Sn$_2$AlInMn$_8$Mo$_2$Nb$_2$ (P4/mmm) / r²SCAN / cell volume V: 255.7 Å³ / number of formula units Z: 1
padmaite (PdBiSe) / r²SCAN / volume of the conventional unit cell (Z = 4): 274.2 Å³
Al$_3$Cd$_7$ (C2/m) / PET-MAD-S 1.6 (machine-learned potential) / unit cell volume: 401.6 Å³ / number of atoms in the cell: 20
Ti4N3 (I4/mmm) / GGA-PBEsol / cell volume V: 147.5 Å³ / number of formula units Z: 2
MoLiPO (Pmma) / PET-OMat-S (machine-learned potential) / unit cell volume (8 atoms): 120.1 Å³ / volume per atom: 15.02 Å³
AuSrO$_2$ (P4/mmm) / r2SCAN+rVV10 / unit cell volume (Z = 1): 59.48 Å³
BiTiS$_2$ (P$\bar{6}$m2) / r²SCAN / conventional cell volume: 87.72 Å³ / number of formula units Z: 1
VTaSe$_5$ (I4mm) / SevenNet-l3i5 (machine-learned potential) / unit cell volume: 555.5 Å³ / number of atoms in the cell: 14
Zr$_2$HfS$_2$Te$_4$ (Cm) / r2SCAN+D3(BJ) / volume of the unit cell: 513.0 Å³ / number of formula units Z: 2 / volume per atom: 28.50 Å³
YNi4Zn8 (I4/mmm) / r²SCAN / volume of the unit cell (26 atoms): 356.7 Å³
CdZn$_3$Te$_4$ (P$\bar{4}$3m) / bond-order (force field) / unit cell volume: 232.0 Å³ / number of formula units Z: 1
TiP$_2$ (Pnma) / r²SCAN / unit cell volume (Z = 4): 170.6 Å³ / volume per atom: 14.22 Å³
Ga$_2$BiLaO$_6$ (I$\bar{4}$2m) / SevenNet-l3i5 (machine-learned potential) / volume of the unit cell (Z = 2): 240.4 Å³
ZnNi$_4$Zr (F$\bar{4}$3m) / r²SCAN / unit cell volume: 302.4 Å³ / number of formula units Z: 4
monoclinic CBr$_4$ / rev-vdW-DF2 / unit cell volume (Z = 32): 4777 Å³
HfLuPO$_2$ (P3m1) / r2SCAN+rVV10 / unit cell volume: 72.85 Å³ / number of atoms in the cell: 5 / volume per atom: 14.57 Å³
body-centered cubic Ag / r²SCAN / volume of the unit cell (2 atoms): 34.86 Å³
Nd$_4$Sr$_3$O$_9$ (C2/m) / r2SCANh / unit-cell volume: 1064 Å³ / number of formula units Z: 4 / volume per atom: 16.63 Å³
Sn$_2$Si$_2$CGe$_3$ (Amm2) / HSE12 / cell volume (Z = 2): 341.4 Å³
RuGe (Pm$\bar{3}$m) / GGA-PBE / volume of the unit cell (Z = 1): 27.96 Å³
Be$_7$GeN$_6$ (R$\bar{3}$m) / r²SCAN / cell volume V (hexagonal axes, 84 atoms): 646.0 Å³
PtK$_2$As$_2$ (Cmcm) / r2SCAN+D3(BJ)-ATM / unit cell volume: 547.1 Å³ / number of formula units Z: 4 / volume per atom: 27.36 Å³
CoAg$_2$Ge$_2$Te$_5$ (P$\bar{3}$) / r2SCAN+rVV10 / volume of the unit cell: 1001 Å³ / number of formula units Z: 4
RhMnAs (P2$_1$/c) / r²SCAN / conventional cell volume: 188.5 Å³ / number of atoms in the cell: 12
SnLa$_2$Se$_4$ (I$\bar{4}$2d) / r2SCAN+rVV10 / unit-cell volume (28 atoms): 745.4 Å³
BAlAsSb (P3m1) / revPBE / volume of the conventional unit cell: 86.92 Å³ / number of atoms in the cell: 4
CuNa$_2$Rb$_3$Sb$_2$ (R$\bar{3}$m) / r2SCAN+rVV10 / unit-cell volume (hexagonal axes): 778.3 Å³ / number of atoms in the cell: 24 / volume per atom: 32.43 Å³
Rh$_2$Zr (Pnma) / GGA-PBEsol / unit cell volume (Z = 4): 188.4 Å³
SnNaCl$_3$ (R3c) / PET-MAD-S 1.6 (machine-learned potential) / volume of the unit cell (hexagonal axes): 908.9 Å³ / number of atoms in the cell: 30 / volume per atom: 30.30 Å³
TaWTiC$_3$ (C2/c) / PET-OMat-S (machine-learned potential) / unit-cell volume (24 atoms): 255.1 Å³
CoSc$_2$ (I4/mcm) / r²SCAN / unit-cell volume (12 atoms): 221.5 Å³ / volume per atom: 18.46 Å³
Ru$_3$Ir (Pm$\bar{3}$m) / GGA-PBEsol / unit cell volume (4 atoms): 54.02 Å³ / volume per atom: 13.51 Å³